DFT results

TiV₂ (space group I4/mmm, #139) by DFT (PBEsol) → formation energy 0.04 eV per atom
C15 NpIr₂ by DFT (LDA) → formation energy -0.20 eV per atom
ZrCoCuIn (space group F4̄3m, #216) by DFT (r2SCAN) → formation energy -0.26 eV per atom
hexagonal Pd2Ge (space group P-62m) by r2SCAN+rVV10 → formation energy -0.54 eV per atom